Simulation summary

B2 ZnMn [#221] by LAK (remark: other calculations of this phase find no net moment) -> net magnetic moment per f.u. 3.89 μ_B
Zr3NbV8 [R3m] by r2SCAN meta-GGA -> net magnetic moment per f.u. 2.96 μ_B
HoBi [Fm-3m] by r2SCAN meta-GGA (remark: 4f moments left out) -> net magnetic moment per f.u. 0.00 μ_B
Li3Fe2O5 [#8] by r2SCAN+U -> net magnetic moment per f.u. 0.00 μ_B
LaNiSb2 [#129] by r2SCAN meta-GGA -> net magnetic moment per f.u. 0.00 μ_B
TiCu4Ag [F-43m] by r2SCAN meta-GGA -> net magnetic moment per f.u. 0.00 μ_B
scandium monoboride [#166] by r2SCAN meta-GGA -> net magnetic moment per f.u. 0.00 μ_B
Be11PtSe12 [#43] by r2SCAN meta-GGA -> net magnetic moment per f.u. 0.00 μ_B